First-principles data

Q: What does DFT-r2SCAN give for Al1 Nd1 Pt1 [Pnma, no. 62] (remark: metallic, and in good metals electrons carry most of the heat)?
A: The electronic thermal conductivity LσT at 300 K (Wiedemann–Franz) is 12 W m⁻¹ K⁻¹, the Pugh ratio (K/G) is 3.55, the longitudinal sound velocity vL is 3.94 km/s, the sound velocity vT (shear mode) is 1.78 km/s, the mean sound speed is 2.01 km/s, the θ_Debye is 217 K and the minimum lattice thermal conductivity κ_min is 0.55 W m⁻¹ K⁻¹.

Q: What does DFT-r2SCAN give for Ga1 Pd2 Sc1 [P6₃/mmc, no. 194] (remark: metallic, and in good metals electrons carry most of the heat)?
A: The electronic thermal conductivity LσT at 300 K (Wiedemann–Franz) is 31 W m⁻¹ K⁻¹, the Pugh ratio (K/G) is 3.72, the longitudinal sound velocity vL is 4.76 km/s, the sound velocity vT (shear mode) is 2.12 km/s, the mean sound speed is 2.39 km/s, the θ_Debye is 277 K and the minimum lattice thermal conductivity κ_min is 0.76 W m⁻¹ K⁻¹.

Q: What does DFT-r2SCAN give for SmCoIn5 [P4/mmm] (remark: metallic, and in good metals electrons carry most of the heat)?
A: The electronic thermal conductivity LσT at 300 K (Wiedemann–Franz) is 56 W m⁻¹ K⁻¹, the Pugh ratio (K/G) is 1.79, the longitudinal sound velocity vL is 3.98 km/s, the sound velocity vT (shear mode) is 2.25 km/s, the mean sound speed is 2.51 km/s, the θ_Debye is 265 K and the minimum lattice thermal conductivity κ_min is 0.60 W m⁻¹ K⁻¹.

Task: estimate the DFT-r2SCAN result for La1 Ni1 P1 [P6₃/mmc, no. 194] (remark: metallic, and in good metals electrons carry most of the heat).
Answer: electronic thermal conductivity LσT at 300 K (Wiedemann–Franz) 11 W m⁻¹ K⁻¹, Pugh ratio (K/G) 2.33, longitudinal sound velocity vL 5.18 km/s, sound velocity vT (shear mode) 2.70 km/s, mean sound speed 3.02 km/s, θ_Debye 336 K and minimum lattice thermal conductivity κ_min 0.82 W m⁻¹ K⁻¹

Q: What does DFT-r2SCAN give for paolovite (Pd₂Sn) (for T = 300 K) (remark: metallic, and in good metals electrons carry most of the heat; the lattice part leaves out scattering by electrons, so may be too high)?
A: The electronic thermal conductivity LσT at 300 K (Wiedemann–Franz) is 38 W m⁻¹ K⁻¹, the κL,a is 0.84 W m⁻¹ K⁻¹, the b-axis lattice thermal conductivity is 1.1 W m⁻¹ K⁻¹ and the κL,c is 1.1 W m⁻¹ K⁻¹.

Q: What does DFT-r2SCAN give for Al2 Ni6 Y3 [Im3̄m, no. 229] (remark: metallic, and in good metals electrons carry most of the heat)?
A: The electronic thermal conductivity LσT at 300 K (Wiedemann–Franz) is 12 W m⁻¹ K⁻¹, the Pugh ratio (K/G) is 1.94, the longitudinal sound velocity vL is 5.39 km/s, the sound velocity vT (shear mode) is 2.98 km/s, the mean sound speed is 3.32 km/s, the θ_Debye is 393 K and the minimum lattice thermal conductivity κ_min is 1.0 W m⁻¹ K⁻¹.

Task: estimate the DFT-r2SCAN result for N1 Ti6 [P3̄1m, no. 162] (remark: metallic, and in good metals electrons carry most of the heat).
Answer: electronic thermal conductivity LσT at 300 K (Wiedemann–Franz) 7.4 W m⁻¹ K⁻¹, Pugh ratio (K/G) 1.81, longitudinal sound velocity vL 7.24 km/s, sound velocity vT (shear mode) 4.08 km/s, mean sound speed 4.54 km/s, θ_Debye 544 K and minimum lattice thermal conductivity κ_min 1.4 W m⁻¹ K⁻¹

Q: What does DFT-r2SCAN give for Mg1 Nb1 Pd6 [P4/mmm, no. 123] (remark: metallic, and in good metals electrons carry most of the heat)?
A: The electronic thermal conductivity LσT at 300 K (Wiedemann–Franz) is 46 W m⁻¹ K⁻¹, the Pugh ratio (K/G) is 2.32, the longitudinal sound velocity vL is 5.10 km/s, the sound velocity vT (shear mode) is 2.67 km/s, the mean sound speed is 2.99 km/s, the θ_Debye is 359 K and the minimum lattice thermal conductivity κ_min is 0.95 W m⁻¹ K⁻¹.

Q: What does r²SCAN+rVV10 give for B1 Y1 [R3̄m, no. 166] (remark: metallic, and in good metals electrons carry most of the heat)?
A: The Wiedemann–Franz estimate of the electron thermal conductivity in r2SCAN at 300 K is 17 W m⁻¹ K⁻¹, the Pugh ratio (K/G) is 2.71, the longitudinal sound velocity vL is 5.08 km/s, the sound velocity vT (shear mode) is 2.53 km/s, the mean sound speed is 2.83 km/s, the θ_Debye is 328 K and the minimum lattice thermal conductivity κ_min is 0.85 W m⁻¹ K⁻¹.

Q: What does DFT-r2SCAN give for Co1 Ir1 Ru1 Ta1 [Pmmm, no. 47] (remark: metallic, and in good metals electrons carry most of the heat)?
A: The electronic thermal conductivity LσT at 300 K (Wiedemann–Franz) is 56 W m⁻¹ K⁻¹, the Pugh ratio (K/G) is 1.94, the longitudinal sound velocity vL is 5.35 km/s, the sound velocity vT (shear mode) is 2.96 km/s, the mean sound speed is 3.30 km/s, the θ_Debye is 408 K and the minimum lattice thermal conductivity κ_min is 1.1 W m⁻¹ K⁻¹.

Task: estimate the DFT-r2SCAN result for β1-trinickel silicide (remark: metallic, and in good metals electrons carry most of the heat).
Answer: electronic thermal conductivity LσT at 300 K (Wiedemann–Franz) 20 W m⁻¹ K⁻¹, Pugh ratio (K/G) 2.06, longitudinal sound velocity vL 6.98 km/s, sound velocity vT (shear mode) 3.79 km/s, mean sound speed 4.23 km/s, θ_Debye 577 K and minimum lattice thermal conductivity κ_min 1.7 W m⁻¹ K⁻¹

Task: estimate the DFT-r2SCAN result for Li8 Pb3 [R3̄m, no. 166] (remark: metallic, and in good metals electrons carry most of the heat).
Answer: electronic thermal conductivity LσT at 300 K (Wiedemann–Franz) 33 W m⁻¹ K⁻¹, Pugh ratio (K/G) 1.24, longitudinal sound velocity vL 3.24 km/s, sound velocity vT (shear mode) 2.02 km/s, mean sound speed 2.22 km/s, θ_Debye 248 K and minimum lattice thermal conductivity κ_min 0.57 W m⁻¹ K⁻¹

Task: estimate the DFT-r2SCAN result for ZrNiAl-type ErPdAl (remark: metallic, and in good metals electrons carry most of the heat).
Answer: electronic thermal conductivity LσT at 300 K (Wiedemann–Franz) 24 W m⁻¹ K⁻¹, Pugh ratio (K/G) 3.13, longitudinal sound velocity vL 4.21 km/s, sound velocity vT (shear mode) 1.99 km/s, mean sound speed 2.24 km/s, θ_Debye 249 K and minimum lattice thermal conductivity κ_min 0.63 W m⁻¹ K⁻¹

Task: estimate the DFT-r2SCAN result for AlB2-type tantalum diboride [P6/mmm, no. 191] (remark: metallic, and in good metals electrons carry most of the heat).
Answer: electronic thermal conductivity LσT at 300 K (Wiedemann–Franz) 62 W m⁻¹ K⁻¹, Pugh ratio (K/G) 1.54, longitudinal sound velocity vL 6.93 km/s, sound velocity vT (shear mode) 4.09 km/s, mean sound speed 4.53 km/s, θ_Debye 645 K and minimum lattice thermal conductivity κ_min 1.9 W m⁻¹ K⁻¹
Experiment gives TaB2 (P6/mmm) a Debye temperature of 545 K.

Task: estimate the DFT-r2SCAN result for rammelsbergite (NiAs2) [Pnnm] (remark: metallic, and in good metals electrons carry most of the heat).
Answer: electronic thermal conductivity LσT at 300 K (Wiedemann–Franz) 46 W m⁻¹ K⁻¹, Pugh ratio (K/G) 1.85, longitudinal sound velocity vL 5.50 km/s, sound velocity vT (shear mode) 3.08 km/s, mean sound speed 3.43 km/s, θ_Debye 403 K and minimum lattice thermal conductivity κ_min 1.0 W m⁻¹ K⁻¹

Q: What does DFT-r2SCAN give for Ag1 Au1 Ge2 La1 [I4̄m2, no. 119] (remark: metallic, and in good metals electrons carry most of the heat)?
A: The electronic thermal conductivity LσT at 300 K (Wiedemann–Franz) is 34 W m⁻¹ K⁻¹, the Pugh ratio (K/G) is 2.11, the longitudinal sound velocity vL is 4.06 km/s, the sound velocity vT (shear mode) is 2.19 km/s, the mean sound speed is 2.44 km/s, the θ_Debye is 264 K and the minimum lattice thermal conductivity κ_min is 0.62 W m⁻¹ K⁻¹.

Q: What does DFT-r2SCAN give for Y2Zn17 [R-3m] (remark: metallic, and in good metals electrons carry most of the heat)?
A: The electronic thermal conductivity LσT at 300 K (Wiedemann–Franz) is 44 W m⁻¹ K⁻¹, the Pugh ratio (K/G) is 1.52, the longitudinal sound velocity vL is 4.96 km/s, the sound velocity vT (shear mode) is 2.93 km/s, the mean sound speed is 3.25 km/s, the θ_Debye is 389 K and the minimum lattice thermal conductivity κ_min is 0.97 W m⁻¹ K⁻¹.

Task: estimate the DFT-r2SCAN result for antiperovskite Ni₃CdN (remark: metallic, and in good metals electrons carry most of the heat).
Answer: electronic thermal conductivity LσT at 300 K (Wiedemann–Franz) 18 W m⁻¹ K⁻¹, Pugh ratio (K/G) 2.75, longitudinal sound velocity vL 5.78 km/s, sound velocity vT (shear mode) 2.86 km/s, mean sound speed 3.21 km/s, θ_Debye 428 K and minimum lattice thermal conductivity κ_min 1.3 W m⁻¹ K⁻¹

Q: What does DFT-r2SCAN give for MoNi3 [Pmmn] (remark: metallic, and in good metals electrons carry most of the heat)?
A: The electronic thermal conductivity LσT at 300 K (Wiedemann–Franz) is 34 W m⁻¹ K⁻¹, the Pugh ratio (K/G) is 2.62, the longitudinal sound velocity vL is 6.28 km/s, the sound velocity vT (shear mode) is 3.16 km/s, the mean sound speed is 3.54 km/s, the θ_Debye is 467 K and the minimum lattice thermal conductivity κ_min is 1.4 W m⁻¹ K⁻¹.

Task: estimate the DFT-r2SCAN result for Pd6 Sc1 Zr1 [P4/mmm, no. 123] (remark: metallic, and in good metals electrons carry most of the heat).
Answer: electronic thermal conductivity LσT at 300 K (Wiedemann–Franz) 100 W m⁻¹ K⁻¹, Pugh ratio (K/G) 2.12, longitudinal sound velocity vL 5.27 km/s, sound velocity vT (shear mode) 2.84 km/s, mean sound speed 3.17 km/s, θ_Debye 376 K and minimum lattice thermal conductivity κ_min 0.97 W m⁻¹ K⁻¹